| Crystal | Space group | Functional | Result |
|---|---|---|---|
| BiInSe2 | R3m | DFT-r2SCAN | average electronic contribution to the dielectric constant 19.00; average static dielectric constant 64.6; average polar phonon energy 18 meV; mean phonon frequency 11 meV |
| chalcopyrite CdSiSb2 | - | r2SCAN+rVV10 and r2SCAN | average electronic contribution to the dielectric constant 14.59 |